BaMgPdGe2 (space group I-4m2)
functional: r²SCAN
volume of the unit cell (10 atoms): 224.1 Å³
volume per atom: 22.41 Å³

rhombohedral AsPS<sub>6</sub>Ti (space group R3, no. 146)
functional: LDA
unit cell volume (hexagonal axes): 578.3 Å³
number of atoms in the cell: 27

Co8Si (space group I4/mmm)
functional: SevenNet-0 (machine-learned potential)
unit cell volume: 195.1 Å³
number of atoms in the cell: 18

zinc-blende CdSe (space group F-43m, no. 216)
functional: PET-OMat-S (machine-learned potential)
cell volume V: 239.2 Å³
number of atoms in the cell: 8
volume per atom: 29.90 Å³

Nb3Mo3Te8 (space group R3)
functional: r2SCAN+rVV10
conventional cell volume (hexagonal axes): 1108 Å³
number of atoms in the cell: 42

KYS2 (space group R-3m)
functional: PET-MAD-S 1.6 (machine-learned potential)
unit cell volume (hexagonal axes): 311.0 Å³
number of atoms in the cell: 12
volume per atom: 25.92 Å³

tetragonal Ni<sub>3</sub>Pt<sub>3</sub>SnTe<sub>2</sub> (space group I4mm, no. 107)
functional: r²SCAN
volume of the conventional unit cell (Z = 2): 311.4 Å³

orthorhombic AgScSe<sub>2</sub> (space group P2<sub>1</sub>2<sub>1</sub>2<sub>1</sub>, no. 19)
functional: PBEsol
conventional cell volume: 340.7 Å³
number of formula units Z: 4

vacancy-ordered double perovskite Cs<sub>2</sub>I<sub>6</sub>Sn
functional: MACE-MPA-0 (machine-learned potential)
unit cell volume: 1736 Å³
number of formula units Z: 4

MgCdSe2 (space group P3m1)
functional: SevenNet-l3i5 (machine-learned potential)
unit cell volume: 113.9 Å³
number of atoms in the cell: 4
volume per atom: 28.49 Å³

tetragonal Au<sub>5</sub>ScSi (space group P4/mmm, no. 123)
functional: LDA
volume of the conventional unit cell: 120.8 Å³
number of formula units Z: 1

tetragonal CaGaN (space group P4<sub>2</sub>/mmc, no. 131)
functional: PBEsol
conventional cell volume (6 atoms): 98.67 Å³

cubic CuGaRhTi (space group F-43m, no. 216)
functional: PBEsol
cell volume V: 217.7 Å³
number of formula units Z: 4

Nb2Te (space group C2/m)
functional: r2SCAN+D4
volume of the unit cell (24 atoms): 547.7 Å³

rhombohedral C<sub>4</sub>Hf<sub>3</sub>Mo (space group R-3m, no. 166)
functional: r²SCAN
volume of the unit cell (hexagonal axes): 284.9 Å³
number of atoms in the cell: 24

orthorhombic MnTe<sub>5</sub> (space group Cmmm, no. 65)
functional: r2SCAN+rVV10
cell volume V (Z = 2): 367.4 Å³

chalcopyrite GeP<sub>2</sub>Zn (space group I-42d, no. 122)
functional: SevenNet-0 (machine-learned potential)
conventional cell volume: 328.1 Å³
number of formula units Z: 4

trigonal Al<sub>2</sub>InSb<sub>3</sub> (space group P3m1, no. 156)
functional: PBE
volume of the conventional unit cell: 193.3 Å³
number of atoms in the cell: 6

triclinic C<sub>32</sub>H<sub>20</sub>B<sub>2</sub>F<sub>20</sub>P<sub>2</sub> (space group P-1, no. 2)
functional: r2SCAN+rVV10
volume of the unit cell (76 atoms): 777.5 Å³

orthorhombic ordered YSc<sub>0.5</sub>In<sub>0.5</sub>N<sub>2</sub> (space group Pmmm, no. 47)
functional: PET-OMat-S (machine-learned potential)
cell volume V: 108.9 Å³
number of atoms in the cell: 8

monoclinic MgP<sub>4</sub> (space group P2<sub>1</sub>/c, no. 14)
functional: r²SCAN
volume of the conventional unit cell (10 atoms): 196.7 Å³
volume per atom: 19.67 Å³

L10 PdPt (space group P4/mmm, no. 123)
functional: PBE
cell volume (Z = 1): 30.78 Å³
volume per atom: 15.39 Å³

Pb4Mg2Se5Te (space group P-3m1)
functional: HSE06
unit-cell volume: 327.7 Å³
number of formula units Z: 1
volume per atom: 27.31 Å³

Pt3Au2 (space group P-3m1)
functional: r²SCAN
volume of the unit cell: 80.71 Å³
number of atoms in the cell: 5

PtSi (space group P63mc)
functional: r2SCAN+rVV10
unit cell volume (4 atoms): 76.41 Å³

trigonal CdS<sub>2</sub>SeZn<sub>2</sub> (space group P3m1, no. 156)
functional: PBEsol+D3(BJ)
unit cell volume (6 atoms): 128.2 Å³

Be3Al (space group P-6m2)
functional: r²SCAN
remark: doubtful: it relaxed to a cell whose proportions differ from the given one's by over 8%
unit cell volume (4 atoms): 42.60 Å³

GaAl2P3 (space group P3m1)
functional: PBEsol
cell volume V (6 atoms): 122.1 Å³

In5Sb (space group Cmmm)
functional: r2SCAN+rVV10
cell volume: 317.4 Å³
number of atoms in the cell: 12
volume per atom: 26.45 Å³

KCoF3 (space group P4/mmm)
functional: r²SCAN
cell volume V: 65.61 Å³
number of atoms in the cell: 5

BaLa2InN (space group P4/mmm)
functional: HSE06
unit cell volume: 146.6 Å³
number of atoms in the cell: 5

half-Heusler BiHfRh
functional: r2SCAN+D4
cell volume: 257.6 Å³
number of formula units Z: 4